Simulation summary

Within BEEF-vdW, a substitutional Mg atom in α-Sn (substitution level 1/32) (remark: doubtful) is found to have a D(E) averaged from about 0.4 eV below to about 0.4 eV above EF of 0.303 states/eV per atom.
Within r2SCAN, NbRhAuZn [I-4m2] is found to have a D(E) averaged from about 0.2 eV below to about 0.2 eV above EF of 0.878 states/eV per atom and an average electron speed at the Fermi level of 2.514 10⁵ m/s.
BaGeOF4 [Pbcm] was studied in r2SCAN, where its formation energy relative to the convex hull equals 0.0 meV/atom, its cohesion energy equals 4.98 eV atom⁻¹ and its mass per unit volume equals 5.31 g/cm3.
Within r2SCAN, Hf4CdGaBi2N2 [P6_3/mmc] is found to have a heat of formation of -0.85 eV atom⁻¹.
Within r²SCAN+rVV10, BaScTe2F [P4/mmm] is found to have a formation energy relative to the convex hull of 55 meV/atom, a cohesion energy of 4.89 eV atom⁻¹, a mass per unit volume of 5.42 g/cm3 and a spin-orbit-corrected formation energy per atom of -2.422 eV atom⁻¹.
Within r²SCAN with HSE06 band edges, Ba on K's site in KNaLaNbO5 [P4/nmm] (remark: further charges may be stable) is found to have a ZPL position for hole capture by a center of charge 0 of 4.10 eV, a relaxation energy for hole capture in charge state 0 of 1.14 eV, an avg. phonon energy (h⁺ capture at q = 0) of 69 meV, a lower bound on the HR factor for hole capture at charge 0 of 16.5 and a luminescence peak if a centre of charge 0 captures a hole radiatively of 2.96 eV.
TaZnGaGe [I-4m2] was studied in MACE-MPA-0 (machine-learned potential), where its heat of formation equals -0.09 eV atom⁻¹.
Within r²SCAN+rVV10 with HSE06 band edges, BaO (100) (Fm-3m) with a PtSe2 (0001) (P-3m1) overlayer (remark: this method failed a lab check: a barrier's change between two metals on one substrate) is found to have an electron barrier height of 2.46 eV and a hole barrier height of 0.77 eV.